Simulation summary

Task: estimate the r2SCAN+rVV10 result for ordered K0.5Na0.5Cl [R-3m].
Answer: average QTAIM atomic volume of K 20.4 Å³, average QTAIM atomic volume of Na 9.5 Å³ and average QTAIM atomic volume of Cl 36.4 Å³

Task: estimate the r2SCAN+rVV10 result for CO2Ti2 [P21/m].
Answer: heat of formation -2.35 eV/atom

Q: What does DFT-r2SCAN give for Ba2MgN4W [Pmmn] (remark: elastically unstable)?
A: The C44 is -27.4 GPa, the C55 is 44.6 GPa and the C66 is 51.0 GPa.

Q: What does DFT-r2SCAN give for AlCrMgS4 [Imma]?
A: The root-mean-square displacement of Mg along one axis at 0 K is 0.055 Å, the root-mean-square displacement of Al along one axis at 0 K is 0.052 Å, the root-mean-square displacement of Cr along one axis at 0 K is 0.042 Å and the root-mean-square displacement of S along one axis at 0 K is 0.049 Å.

Q: What does r2SCAN+SOC give for ordered Bi2Te1.5Se1.5 [Cm] (remark: The undoped crystal's own electrons and holes change the coefficient by 10 μV/K or more up to 10¹⁸ per cm³ at 300 K, up to 10¹⁹ at 600 K and up to 10²⁰ at 900 K, and the second set's often at heavier doping and lower temperature too. Those values, of which some even have their sign reversed, hang on the gap, and on giving electrons and holes the same relaxation time. r2SCAN usually makes a gap too narrow. HSE06 gives these bands a gap of 0.21 eV)?
A: The thermopower S (undoped, best-conducting direction, 300 K) is -23 μV K⁻¹, the thermopower S (undoped, best-conducting direction, 600 K) is -31 μV K⁻¹, the thermopower S (undoped, best-conducting direction, 900 K) is -38 μV K⁻¹, the intrinsic Seebeck coefficient along the second most conductive axis at 300 K is -43 μV K⁻¹, the intrinsic Seebeck coefficient along the second most conductive axis at 600 K is -52 μV K⁻¹ and the intrinsic Seebeck coefficient along the second most conductive axis at 900 K is -57 μV K⁻¹.

Task: estimate the HSE06+SOC result for holes in Li2MoO4 [R-3] (remark: The holes are so heavy that they may hop rather than move in bands, which the calculation assumes).
Answer: S at carrier concentration 1e+18 cm⁻³ and T = 600 K 797 μV K⁻¹, S at carrier concentration 1e+19 cm⁻³ and T = 600 K 598 μV K⁻¹, S at carrier concentration 1e+20 cm⁻³ and T = 600 K 400 μV K⁻¹ and S at carrier concentration 1e+21 cm⁻³ and T = 600 K 199 μV K⁻¹

Q: What does DFT-r2SCAN give for GeMgO6Sc2 [P-3m1] (+1.6% isotropic strain within the (0001) plane) (remark: doubtful: the gap is so narrow that the bands may be crossed or inverted)?
A: The calculated lowest direct bandgap is 0.018 eV.

Task: estimate the r2SCAN+rVV10 with HSE06 band edges result for Cl on F's site in Ge3F8 [P21/c] (site 4e at 0.02 0.56 0.36, in the growth that favours it most).
Answer: charge-state +2 formation energy (EF at the VB maximum) -2.60 eV, charge-state 0 formation energy (EF at the VB maximum) 0.64 eV and charge-state -2 formation energy (EF at the VB maximum) 7.66 eV

Q: What does DFT-r2SCAN give for CaO5Ru2 [Immm]?
A: The heat of formation is -1.46 eV/atom.

Task: estimate the r2SCAN+rVV10 result for the 1L WSi2N4/IrTe2 interface.
Answer: ideal work of separation (unrelaxed) 0.288 J/m^2, vertical distance between the monolayer and the surface 3.521 Å, WF of the contact 5.107 eV and change in vacuum level upon adsorption of the 2D material -0.275 eV

Task: estimate the r2SCAN+rVV10 result for Ag3Eu6Te14Tl [P63/mcm] (remark: the magnetic order is undecided).
Answer: magnetic moment 0.00 μ_B/atom

Task: estimate the DFT-r2SCAN result for SrCaAu3 [Cmcm].
Answer: worst-axis ρ0λ 25.7 ×10⁻¹⁶ Ω m²

Task: estimate the r2SCAN+rVV10 result for an Ag (111)/Zn3P2 (101) junction, fit 3.
Answer: shortest distance across the interface 2.58 Å and interface dipole 0.212 eV

Q: What does r2SCAN+rVV10 give for LaSe5Sr4 [I4/mmm]?
A: The electric field gradient Vzz at La is -1.55 ×10²¹ V/m², the η of the EFG at La is 0.00, the La NQCC (absolute value) is 7.71 MHz and the position of the highest-frequency peak in the lanthanum NQR spectrum is 1.65 MHz.

Task: estimate the DFT-PBEsol result for CeNi2P2 [I4/mmm] (+0.8% isotropic strain within the (100) plane).
Answer: E(ε) − E(0) 1.639 meV/atom and mean in-plane normal stress in the tension-positive convention 2.272 GPa

Task: estimate the r2SCAN with HSE06 band edges result for S on O's site in Ca2(Se2O5)(SeO3) [P-1] (site 2i at 0.25 0.07 0.96, in the growth that favours it most) (remark: further charges may be stable).
Answer: charge-state +1 formation energy (EF at the VB maximum) 3.13 eV and charge-state 0 formation energy (EF at the VB maximum) 4.26 eV

Q: What does DFT-r2SCAN give for AlMgN4ScSi [Pc]?
A: The G is 89 GPa and the modulus of elasticity is 228 GPa.

Q: What does DFT-HSE06 give for an As-for-S substitution (AsS) (site 3 of 5) in Ge4S5Sb4Te5 [Cm] (with 20% arsenic)?
A: The calculated E_gap (HOMO-LUMO) is 0.000 eV.

Task: estimate the DFT-r2SCAN result for KMoSbO5 [P21/c].
Answer: cV(298 K) 0.464 J/g·K

Task: estimate the DFT-HSE06 result for Cu2MgS2Se2Si [Fmm2].
Answer: calculated E_gap 2.42 eV

Q: What does r2SCAN+rVV10 give for AsBiMg2Na2 [P4mm]?
A: The number of 4p electrons per arsenic atom in filled states is 4.9 and the occupied As 4p band centre relative to the VBM is -2.06 eV.

Task: estimate the DFT-r2SCAN result for the (100) delta′-dititanium nitride surface.
Answer: r2SCAN-calculated energy of nondissociative adsorption of NH3 -0.95 eV

Q: What does DFT-r2SCAN give for TlGeF5 [C2/c]?
A: The E_hull is 0.0 meV/atom, the atomization energy per atom is 3.99 eV/atom, the calculated density is 5.64 g cm⁻³ and the ΔHf (incl. SOC) is -2.478 eV/atom.

Q: What does DFT-r2SCAN give for V2C [P-3m1]?
A: The V 3d contribution to N(EF) in states per eV per V atom is 0.51 and the C 2p contribution to N(EF) in states per eV per C atom is 0.014.

Q: What does DFT-PBEsol give for a Si-for-Ge substitution (SiGe) in CCr3Ge [Cmcm] (1 in every 6 substituted) (remark: doubtful)?
A: The total spin moment per cell is 5.239 μ_B.

Task: estimate the DFT-HSE06 result for the Nb–Al complex (NbTi–AlTi) in rutile titania (remark: sensitive to the host's soft mode; shallow levels aren't counted).
Answer: maximum stable defect charge q 2 e and q_min (most negative stable charge) -1 e

Task: estimate the r2SCAN+D3(BJ) result for SSe2Sr3 [P-3m1] (remark: without LO-TO splitting).
Answer: highest phonon wavenumber at q = 0 (without LO–TO splitting) 240 cm^-1

Q: What does DFT-r2SCAN give for Ba2AgAu4Sn3 [P-4m2]?
A: The average QTAIM atomic volume of Ba is 27.0 Å³, the average QTAIM atomic volume of Ag is 21.6 Å³, the average QTAIM atomic volume of Au is 27.6 Å³ and the average QTAIM atomic volume of Sn is 24.0 Å³.

Q: What does DFT-HSE06 give for Au4Zr [I4/m]?
A: The calculated E_gap is 0.00 eV.

Q: What does PET-OMat-S (machine-learned potential) give for CoFeSiZn [P4/mmm] ((1+1) SL)?
A: The heat of formation is -0.28 eV/atom.

Q: What does r2SCAN, against HSE06's band edges give for a Li-for-Be substitution (LiBe) in Be2N2Sr [I4/mcm]?
A: The dopant acceptor ionisation energy from the valence-band edge is 0.99 eV and the deepest defect level measured from the nearest band edge is 0.99 eV.

Q: What does r2SCAN+rVV10 give for HgC12N6H8Br2 [P-1]?
A: The bulk-to-shear modulus ratio is 2.74, the longitudinal elastic wave velocity (vl) is 2.68 km/s, the transverse wave speed cT is 1.33 km/s, the average elastic wave velocity vm is 1.49 km/s, the ΘD is 193 K and the minimum lattice thermal conductivity is 0.56 W/mK.